Simulation summary

Q: What does r2SCAN + spin-orbit coupling give for p-type transport in MgZnS$_2$ (#160)?
A: The highest power factor over relaxation time (300 K) is 18 ×10¹⁰ W/(m K² s), the highest power factor over relaxation time (600 K) is 49 ×10¹⁰ W/(m K² s) and the highest power factor over relaxation time (900 K) is 78 ×10¹⁰ W/(m K² s).

Task: estimate the r2SCAN+rVV10 result for the Mössbauer hyperfine parameters of 121Sb in SnSbBS$_4$ (#4).
Answer: isomer shift against InSb (Sb) -5.08 mm/s, quadrupole coupling (Sb) 9.68 mm/s, field gradient Vzz (Sb) -22.1 ×10²¹ V/m² and field gradient's asymmetry (Sb) 0.18

Q: What does PBEsol give for Ni4CuSe8 (F-43m)?
A: The Poisson's ratio (Hill average) is 0.368, the longitudinal speed of sound in a polycrystal is 3.735 km/s, the transverse speed of sound in a polycrystal is 1.707 km/s and the elastic Debye temperature is 216.4 K.

Task: estimate the r²SCAN result for CdSe$_2$O$_5$ (#15).
Answer: field gradient Vzz (Cd) 2.33 ×10²¹ V/m², field gradient's asymmetry (Cd) 0.70, field gradient Vzz (Se) -37.4 ×10²¹ V/m² and field gradient's asymmetry (Se) 0.50